Calculated properties

HSE06 + spin-orbit coupling predicts that Hg0.5Zn0.5S0.0625Se0.9375/GaP0.375Sb0.625 (substrate: In0.875Al0.125P(110)) has a valence band offset ΔEv (positive if lower in the second layer) of -0.804 eV, a calculated Eg(first layer) of 0.873 eV and a calculated Eg(second layer) of 1.049 eV.